Within DFT (r2SCAN), triclinic ThV$_2$O$_7$·2H$_2$O (P$\bar{1}$) is found to have a highest polar longitudinal frequency of 3707 cm-1.
Within r²SCAN and r²SCAN+rVV10, BaCu2SiSe3S (P1) is found to have a highest polar longitudinal frequency of 518 cm-1.
monoclinic CaTaF$_7$ (P2$_1$/m) was studied in DFT (r2SCAN), where its highest polar longitudinal frequency equals 669 cm-1.
orthorhombic TlBr (Cmcm) was studied in r²SCAN and r²SCAN+rVV10, where its highest polar longitudinal frequency equals 121 cm-1. When TlBr (Pm-3m) is measured, the zone-centre LO phonon is 101 cm⁻¹ (infrared reflectivity oscillator fit).